First-principles data

When Cl13CsSb4 (space group I-4) is calculated with r2SCAN+rVV10, the calculated min. direct gap (incl. SOC) is 3.96 eV. We ran r2SCAN on Ba2NaNpO6 (space group C2/m) and found that its calculated min. direct gap (incl. SOC) is 1.03 eV. When Ac2H4Se (space group R-3m) is calculated with r2SCAN, the calculated min. direct gap (incl. SOC) is 3.19 eV. When Ba2STe (space group Pmmn) is calculated with r2SCAN+rVV10, the calculated min. direct gap (incl. SOC) is 1.73 eV. We ran r2SCAN+rVV10 on GaI2Rb (space group R-3m) and found that its calculated min. direct gap (incl. SOC) is 2.99 eV. We ran r2SCAN on AcINa2O6 (space group P2_1/c) and found that its calculated min. direct gap (incl. SOC) is 3.69 eV. We ran r2SCAN on Au2CuPS4 (space group P1) and found that its calculated min. direct gap (incl. SOC) is 1.50 eV. When F6PbRb2Sr (space group Fm-3m) is calculated with r2SCAN, the calculated min. direct gap (incl. SOC) is 4.74 eV. We ran r2SCAN+rVV10 on Br8PbSn3 (space group R-3m) and found that its calculated min. direct gap (incl. SOC) is 2.16 eV. We ran r2SCAN on Al2Fe2Hf2IrRh (space group P-4m2) and found that its calculated min. direct gap (incl. SOC) is 0.26 eV. We ran r2SCAN+rVV10 on Ag3NbS2Te2 (space group Cmm2) and found that its calculated min. direct gap (incl. SOC) is 1.60 eV. When Rb2PtBr2F4 (space group I4/mmm) is calculated with r2SCAN, the calculated min. direct gap (incl. SOC) is 1.52 eV. We ran r2SCAN on scheelite-type BiLiMo2O8 (space group I-4) and found that its calculated min. direct gap (incl. SOC) is 2.93 eV. When HPoRb3 (space group Pm-3m) is calculated with r2SCAN+rVV10, the calculated min. direct gap (incl. SOC) is 2.09 eV. We ran r2SCAN+rVV10 on C20H14F4I2N2O4 (space group P-1) and found that its calculated min. direct gap (incl. SOC) is 2.67 eV. When NiPaS3Tl (space group Cmcm) is calculated with r2SCAN, the calculated min. direct gap (incl. SOC) is 0.56 eV. We ran r2SCAN on AsBiO5Pb (space group C2/m) and found that its calculated min. direct gap (incl. SOC) is 2.80 eV. We ran r2SCAN+rVV10 on PtS2 (space group R-3m) and found that its calculated min. direct gap (incl. SOC) is 1.38 eV. When β-uranyl sulphate (space group P2_1/c) is calculated with r2SCAN, the calculated min. direct gap (incl. SOC) is 2.05 eV. We ran r2SCAN+rVV10 on InK2Se4Tl (space group I-4) and found that its calculated min. direct gap (incl. SOC) is 1.22 eV. When Bi3InTe6 (space group Cmc2_1) is calculated with r2SCAN+rVV10, the calculated min. direct gap (incl. SOC) is 0.31 eV. When Cs2F6HgPd (space group I4/mmm) is calculated with r2SCAN, the calculated min. direct gap (incl. SOC) is 1.47 eV.